Simulation summary

Calculations on Sc3ON2 (Immm) with r2SCAN meta-GGA yield a volume of the conventional unit cell of 134.5 Å³ and a number of formula units Z of 2.